Simulation summary

formula & space group & system & method & remark & result \\
\hline
hexagonal barium aluminum oxide & P63 & native Ba interstitial (Ba_i) & r2SCAN with HSE06 band edges & further charges may be stable & emission width at 300 K (hole capture at charge +1) 0.64 eV \\
CaSrSb & I4/mmm & - & r2SCAN and r2SCAN+rVV10 & - & highest polar longitudinal frequency 221 cm-1 \\
InZr2Hf3 & Cmmm & - & r2SCAN & - & plasma frequency 3.20 eV; rms Fermi velocity 2.87 ×10⁵ m/s; resistivity times mean free path 14.6 ×10⁻¹⁶ Ω m²; lowest plasma frequency 2.91 eV; highest plasma frequency 3.34 eV; resistivity times mean free path along best axis 12.5 ×10⁻¹⁶ Ω m² \\
Sn3GeO8 & Immm & As-on-Ge substitution (AsGe) & r2SCAN, against HSE06's band edges & - & defect's donor level, below the conduction-band bottom 0.10 eV; defect's deepest level, from the nearer band edge 0.10 eV \\
SnSe(010) (Cmcm) on top of Pb2ZrTiO6(110) (I4mm) [perovskite (100)] & - & - & r2SCAN+rVV10 with HSE06 band edges & - & valence offset (film less substrate) 1.83 eV \\
TiLi2Cs2S4 & P42/mcm & - & r2SCAN+rVV10 & - & mean Bader basin volume (Cs) 36.5 Å³; mean Bader basin volume (Li) 3.7 Å³; mean Bader basin volume (Ti) 9.9 Å³; mean Bader basin volume (S) 37.4 Å³ \\
PbSWO6 & P3 & cell parameters taken from BaSWO6 & PBEsol & - & lowest optical phonon at the zone centre (negative if imaginary) 69.40 cm⁻¹ \\
Cr2TlRb3O8 & P-3m1 & - & HSE06 & - & theoretical band gap 3.68 eV \\
Ga2In2Ca & P-3m1 & - & r2SCAN & - & formation energy -0.29 eV/atom \\
In3K2CsCl6 & C2/m & - & r2SCAN+rVV10 & - & mean Bader charge (Cs) 0.84 e; mean Bader charge (K) 0.85 e; mean Bader charge (In) 0.76 e; mean Bader charge (Cl) -0.80 e \\
NiFeV4 & P4/mmm & - & PBEsol & - & formation energy -0.08 eV/atom \\
RuAg2LiF8 & P2/m & - & HSE06 & - & theoretical band gap 0.19 eV \\
AlZn3 & C2/m & (010)-plane biaxial strain: +2%, cell clamped out of plane & r2SCAN & - & lowest optical phonon at the zone centre (negative if imaginary) 74.69 cm⁻¹ \\
double perovskite OsYBa2O6 & - & 189Os Mössbauer parameters & r2SCAN & - & isomer shift against a source of ¹⁸⁹Ir (Os) -0.16 mm/s \\
AlGaZnTe3Se & P1 & - & r2SCAN+rVV10 shifted to the HSE06 gap & - & refractive index at long wavelengths 2.77; electronic permittivity 7.66; refractive index at 589 nm 3.08; birefringence at long wavelengths 0.062; birefringence at 589 nm 0.142; onset of direct absorption at 1 per μm 2.54 eV \\
InGa4PAs4 & R3m & +0.75% biaxial strain in the (0001) plane & HSE06 & without LO-TO splitting & highest zone-center phonon 364 cm-1 \\
As2O2Se & I4/mmm & - & r2SCAN & - & formation energy -0.45 eV/atom \\
SnInCu2S4 & I-42m & - & r2SCAN & - & formation energy -0.45 eV/atom \\
AlMo6V5 & Cmmm & - & r2SCAN & - & magnetic moment 0.18 μB/atom \\
Al4Pt3NiY2 & P-4m2 & - & r2SCAN & - & sizes of spin moments (with spin-orbit coupling, Ni) 0.40 μB \\
KAg3Te2 & C2/m & (110) surface, 8.6 Å film & r2SCAN & - & surface electron affinity 2.97 eV \\
SnH2F2 & P21 & - & r2SCAN+rVV10 shifted to the HSE06 gap & - & refractive index at 589 nm (at 11° from c) 1.70; refractive index at 589 nm (along b) 1.74; refractive index at 589 nm (at 24° from a) 1.77 \\
C20H14F4O4 & P-1 & - & r2SCAN+rVV10 shifted to the HSE06 gap & - & refractive index at long wavelengths 1.76; electronic permittivity 3.10; refractive index at 589 nm 1.83; birefringence at long wavelengths 0.505; birefringence at 589 nm 0.616; Abbe number 14 \\
In2CdSiAs4 & I-42m & (102) face, As termination above CdIn2SiAs2, from the bulk band edges & HSE06 & - & surface electron affinity 4.39 eV \\